[DFT-r2SCAN] LiYCl4 (space group I41/a): unit cell volume (24 atoms) = 541.0 Å³
[DFT-HSE06] Zn4Sn3GeN8 (space group P1): unit cell volume = 206.7 Å³, number of atoms in the cell = 16
[r²SCAN+rVV10] magnesium telluride (space group P4/nmm): cell volume = 125.7 Å³, number of formula units Z = 2
[DFT-PBEsol] Zr4RuSi4 (space group C2/m): unit cell volume = 303.0 Å³, number of atoms in the cell = 18